Simulation summary

HSE06 gives Al4Rh (space group R-3m) a conventional cell volume (hexagonal axes) of 233.3 Å³, a number of formula units Z of 3 and a volume per atom of 15.55 Å³.